Formula & Space group & Functional & Permittivity at 633 nm (ε1) & Permittivity at 633 nm (ε2) \\
\hline
La$_2$Al$_7$ & P$\bar{3}$m1, #164 & DFT-r2SCAN & -5.1 & 34 \\